Ba3CeMn2O9 (P-3m1) was studied in r2SCAN+U shifted to the HSE06 gap, where its no(589 nm) equals 2.55 and its RI at 589 nm (along c) equals 2.59.